Computed values

1. As4S [Cmcm]: r2SCAN unit cell volume (Z = 4) 553.0 Å³
2. Fe2Co3P [P-3m1]: r2SCAN unit cell volume 66.90 Å³, number of formula units Z 1
3. AuGaI4 [I-4]: HSE06 unit cell volume 506.8 Å³, number of atoms in the cell 12, volume per atom 42.23 Å³
4. CrCo5Pt6 [Immm]: r2SCAN unit cell volume (24 atoms) 325.7 Å³, volume per atom 13.57 Å³
5. ordered Ga0.5Al1.5NAs [R3m]: PET-OMAD-S (machine-learned potential) unit cell volume (hexagonal axes) 383.1 Å³, number of atoms in the cell 24
6. Hf4AuSiC2 [P-6m2]: HSE06 unit cell volume 127.8 Å³, number of atoms in the cell 8, volume per atom 15.97 Å³
7. Mg2SO4 [P2/c]: MACE-MPA-0+D3(BJ) (machine-learned potential) unit cell volume 204.6 Å³, number of atoms in the cell 14
8. AlTiTaN4 [C2/m]: r2SCAN unit cell volume (Z = 8) 611.5 Å³, volume per atom 10.92 Å³
9. HfTi3Se8 [C2/m]: GFN1-xTB (tight binding) (remark: doubtful: it relaxed to a cell whose proportions differ from the given one's by over 8%) unit cell volume (24 atoms) 490.2 Å³, volume per atom 20.43 Å³
10. RhGe [Pnma]: MACE-MPA-0 (machine-learned potential) unit cell volume 123.7 Å³, number of formula units Z 4
11. VNbS4 [Cmmm]: PBEsol unit cell volume (12 atoms) 218.8 Å³
12. MgBi2O6 [Cmmm]: SOGGA unit cell volume (Z = 4) 464.4 Å³